Computed values

compound	space group	theory	E_hull [meV/atom]	cohesion energy [eV per atom]	DOS at E_F [per eV per atom]	band-structure Sommerfeld coefficient γ_band [mJ/(mol K²)]	ρ [g/cc]
LaCu12Be	Fm-3c	r2SCAN meta-GGA	0.0	3.99	0.36	11.8	8.19